crystal; symmetry; system; method; remark; result
WS2 on MoSeS; -; -; r2SCAN+rVV10 with HSE06 band edges; this method failed a lab check: barrier for holes; E_v(bottom layer) - E_v(top layer) -0.445 eV
iridarsenite (IrAs2); P21/c; -; r2SCAN+SOC; The undoped crystal's own electrons and holes change the coefficient by 10 μV/K or more up to 10¹⁸ per cm³ at 900 K, and the second set's often at heavier doping and lower temperature too. Those values hang on the gap, and on giving electrons and holes the same relaxation time. r2SCAN usually makes a gap too narrow. HSE06 gives these bands a gap of 1.28 eV; "undoped Seebeck coefficient at 600 K in the density-of-states scattering model 367 μV K⁻¹; undoped Seebeck coefficient at 900 K in the density-of-states scattering model 218 μV K⁻¹"
Ti2Ir3Ga2; R-3m; -; DFT (r2SCAN); -; "n(Ga 4p) per atom summed over filled states 2.3; Ga 4p-band center vs. E_F (occupied states) -3.94 eV"
Ag2GeS3; Cc; -; r2SCAN+SOC; The undoped crystal's own electrons and holes change the coefficient by 10 μV/K or more up to 10¹⁹ per cm³ at 900 K, and the second set's often at heavier doping and lower temperature too. Those values, of which some even have their sign reversed, hang on the gap, and on giving electrons and holes the same relaxation time. r2SCAN usually makes a gap too narrow. HSE06 gives these bands a gap of 1.54 eV; "intrinsic thermopower at 600 K -583 μV K⁻¹; intrinsic thermopower at 900 K -397 μV K⁻¹"
BiScSe3; R3m; electrons in the conduction band; HSE06+SOC; -; "maximum S²σ/τ at 300 K 2.4 ×10¹⁰ W/(m K² s); maximum S²σ/τ at 600 K 7.4 ×10¹⁰ W/(m K² s); maximum S²σ/τ at 900 K 12 ×10¹⁰ W/(m K² s)"
Ca2YAg3; P4/mmm; -; DFT (r2SCAN); -; "ρ_a(300 K) 16 micro-ohm cm; c-axis resistivity at 300 K 26 micro-ohm cm"
CoNiC2; Pm; -; DFT (PBEsol); -; "density of states within about 0.2 eV of the Fermi energy 0.759 states/eV per atom; average Fermi velocity 2.463 10⁵ m/s"
K4RuO4; I4/m; -; DFT (r2SCAN); -; "elastic tensor component C11 58.3 GPa; elastic tensor component C12 15.3 GPa; elastic tensor component C13 22.8 GPa; elastic tensor component C33 79.8 GPa; elastic tensor component C44 9.2 GPa; elastic tensor component C66 27.7 GPa"